Computed values

DFT-r2SCAN predicts that CaNi6Si4 [P-6m2] has an imaginary part of the dielectric constant due to interband transitions at 3 eV of 9.9 and an imaginary part of the dielectric constant due to interband transitions at 5 eV of 8.3.
DFT-r2SCAN predicts that La2Pd4AgSi3 [P-4m2] has an imaginary part of the dielectric constant due to interband transitions at 0.5 eV of 78, an imaginary part of the dielectric constant due to interband transitions at 0.75 eV of 47, an imaginary part of the dielectric constant due to interband transitions at 1 eV of 23, an imaginary part of the dielectric constant due to interband transitions at 1.25 eV of 20, an imaginary part of the dielectric constant due to interband transitions at 1.5 eV of 15 and an imaginary part of the dielectric constant due to interband transitions at 2 eV of 11.
DFT-r2SCAN predicts that LaSnGe [Cmcm] has an imaginary part of the dielectric constant due to interband transitions at 3 eV of 14 and an imaginary part of the dielectric constant due to interband transitions at 5 eV of 9.2.
DFT-r2SCAN gives MnCuSb [F-43m] an imaginary part of the dielectric constant due to interband transitions at 0.5 eV of 11, an imaginary part of the dielectric constant due to interband transitions at 0.75 eV of 13, an imaginary part of the dielectric constant due to interband transitions at 1 eV of 13, an imaginary part of the dielectric constant due to interband transitions at 1.25 eV of 21, an imaginary part of the dielectric constant due to interband transitions at 1.5 eV of 24 and an imaginary part of the dielectric constant due to interband transitions at 2 eV of 19.
DFT-r2SCAN gives VMoB3 [Cmcm] an imaginary part of the dielectric constant due to interband transitions at 0.5 eV of 89, an imaginary part of the dielectric constant due to interband transitions at 0.75 eV of 68, an imaginary part of the dielectric constant due to interband transitions at 1 eV of 50, an imaginary part of the dielectric constant due to interband transitions at 1.25 eV of 37, an imaginary part of the dielectric constant due to interband transitions at 1.5 eV of 30 and an imaginary part of the dielectric constant due to interband transitions at 2 eV of 20.
DFT-r2SCAN gives LaRh2GeSi [I4mm] an imaginary part of the dielectric constant due to interband transitions at 3 eV of 13 and an imaginary part of the dielectric constant due to interband transitions at 5 eV of 9.1.
DFT-r2SCAN gives CaRuPd2Ga4 [R-3m] an imaginary part of the dielectric constant due to interband transitions at 3 eV of 9.1 and an imaginary part of the dielectric constant due to interband transitions at 5 eV of 7.3.
DFT-r2SCAN predicts that Pd3AgBi [P21/m] has an imaginary part of the dielectric constant due to interband transitions at 3 eV of 11 and an imaginary part of the dielectric constant due to interband transitions at 5 eV of 5.8.